DFT (PBEsol) run on Ir2PtNiSi4 in Amm2 finished: conventional cell volume (Z = 2) = 210.2 Å³, volume per atom = 13.14 Å³
hybrid DFT (HSE06) run on bismuth indate in R3c finished: conventional cell volume (hexagonal axes, Z = 6) = 439.8 Å³
r2SCAN+rVV10 run on Ca5Pt3Au2As5 in P-6m2 finished: conventional cell volume = 322.8 Å³, number of atoms in the cell = 15, volume per atom = 21.52 Å³
DFT (r2SCAN) run on Y2RhIr3Ga4 in P-4m2 finished: conventional cell volume (Z = 1) = 179.0 Å³